DFT results

Within DFT-r2SCAN, Al5TaTi4 (No. 123) is found to have a DOS at the Fermi level of 0.70 per eV per atom.

Within DFT-HSE06, BaMgO7Si2Sr (No. 4) is found to have an electronic part of the relative permittivity (ε_el) of 2.70, a refraction index of 1.64, a birefringence Δn of 0.021, a sub-bandgap reflectance of 0.059 and an electronic polarizability α_e of 15.0 Å³ per formula unit.

Al2Hf2LiNi3 (No. 156) was studied in MACE-MPA-0 (machine-learned potential), where its elastic tensor component C44 equals 54.53 GPa, its Hill-averaged Poisson ratio equals 0.287, its longitudinal acoustic velocity (polycrystalline average) equals 4.944 km s⁻¹, its polycrystalline shear wave velocity equals 2.700 km s⁻¹ and its elastic Debye temperature θ_D equals 365.8 K.

Within DFT-r2SCAN, Mg4N5O4Ti6 (No. 65) is found to have a ΔH_f of -2.22 eV/atom.

Within rVV10, Hf2PdSe3Te3 (No. 146) is found to have a lowest q = 0 optical phonon frequency ν_opt (minus sign if imaginary) of 45.14 cm^-1.

Within r2SCAN+rVV10, Br2Yb (No. 58) is found to have a principal EFG component V_zz at the Yb site of -1.76 ×10²¹ V/m², an Yb-site field-gradient asymmetry parameter of 0.49, a principal EFG component V_zz at the Br site of -10.5 ×10²¹ V/m², a Br-site field-gradient asymmetry parameter of 0.57, an absolute value of the nuclear quadrupole coupling constant of bromine of 78.1 MHz and a highest-frequency Br NQR line of 41.1 MHz.

Within DFT-r2SCAN, IrSe2Te (No. 1) is found to have a mean Bader effective charge Q_B of Ir of 0.00 e, a mean Bader effective charge Q_B of Te of 0.33 e and a mean Bader effective charge Q_B of Se of -0.17 e.

Dy2MoO5 (P4/m) was studied in DFT-r2SCAN, where its bulk modulus B_0 equals 167 GPa.

Hf4N4Zr (No. 87) was studied in r2SCAN-L, where its DOS within ~0.2 eV of E_F equals 0.422 states/eV per atom.

CoGaRhV (No. 216) was studied in DFT-r2SCAN, where its DOS at the Fermi level equals 0.13 per eV per atom.

Free holes in AgKSe (No. 129) was studied in r2SCAN + SOC (remark: The undoped crystal's own electrons and holes change the coefficient by 10 μV/K or more up to 10¹⁸ per cm³ at 900 K, and the second set's often at heavier doping and lower temperature too. Those values hang on the gap, and on giving electrons and holes the same relaxation time. r2SCAN usually makes a gap too narrow. HSE06 gives these bands a gap of 1.34 eV), where its highest power factor normalised by the relaxation time at room temperature with a Seebeck coefficient of magnitude no less than 100 microvolts per K equals 8.5 ×10¹⁰ W/(m K² s).

Within DFT-r2SCAN, MgZnO2 (Pm) is found to have a ΔE (vs. Pna21 phase) of 0.77 meV per atom.